DFT results

We ran DFT-HSE06 on monoclinic PdPtSc2Zn in Cm and found that its cell volume V is 181.3 Å³, its number of atoms in the cell is 10 and its volume per atom is 18.13 Å³.

When monoclinic AlAs3GaIn2P in Cm is calculated with DFT-r2SCAN, the cell volume V is 397.0 Å³ and the number of formula units Z is 2.